Computed values

With GGA-PBE, we obtain for neutral Al on the Sb site (Al_{Sb}) in Al3AsSb2 (Cm, No. 8) (under -1% of biaxial strain in the (001) plane, 30-atom cell) a mean outward shift of the defect site's first shell of neighbours of -0.085 Å and a largest shift of a host atom of 0.204 Å.

Calculations on a neutral missing O atom (V_{O}) (next to 4 Sr) in Sr2Ta2O7 (strontium pyrotantalate) (Fd-3m, No. 227) (44-atom cell) with GGA-PBE yield a mean outward shift of the defect site's first shell of neighbours of 0.048 Å and a largest shift of a host atom of 0.072 Å.

With GGA-PBE, we obtain for a neutral missing Zn atom (V_{Zn}) in Zr4ZnGeC2 (P-6m2, No. 187) (32-atom cell) a mean outward shift of the defect site's first shell of neighbours of -0.007 Å and a largest shift of a host atom of 0.066 Å.

Calculations on neutral Mg on the Al site (Mg_{Al}) in MgIrAl2 (Fm-3m, No. 225) (32-atom cell) with GGA-PBE yield a mean outward shift of the defect site's first shell of neighbours of 0.043 Å and a largest shift of a host atom of 0.074 Å.

Calculations on neutral Rh on the Li site (Rh_{Li}) in Li2RhPtGa4 (R-3m, No. 166) (32-atom cell) with GGA-PBE yield a mean outward shift of the defect site's first shell of neighbours of -0.008 Å and a largest shift of a host atom of 0.035 Å.

Calculations on neutral Te on the Se site (Te_{Se}) (next to 3 Cd and 1 Zn) in Cd3ZnSe2Te2 (P3m1, No. 156) (32-atom cell) with r²SCAN yield a mean outward shift of the defect site's first shell of neighbours of 0.124 Å and a largest shift of a host atom of 0.130 Å.